DFT results

Q: What does DFT-PBEsol give for CoCuSb3 (P63mc)?
A: The unit-cell volume (Z = 2) is 197.5 Å³.

Q: What does DFT-r2SCAN give for orthorhombic TiRhPdPt (Pmmm)?
A: The unit-cell volume (Z = 1) is 58.16 Å³.